First-principles data

Q: What does r2SCAN meta-GGA give for Li$_4$Ni$_2$Pt$_3$Ge (R$\bar{3}$m, No. 166)?
A: The unit cell volume (hexagonal axes) is 360.3 Å³ and the number of atoms in the cell is 30.

Task: estimate the PET-OMAD-S (machine-learned potential) result for BaYBi (I4/mmm, No. 139).
Answer: conventional cell volume 435.1 Å³ and number of formula units Z 4

Q: What does r2SCAN meta-GGA give for Cs$_2$PdBr$_4$ (I4/mmm, No. 139)?
A: The unit-cell volume (14 atoms) is 602.5 Å³.

Q: What does HSE06+D3 give for Cs$_2$SnTe$_4$ (Pnma, No. 62)?
A: The volume of the unit cell (28 atoms) is 1091 Å³ and the volume per atom is 38.96 Å³.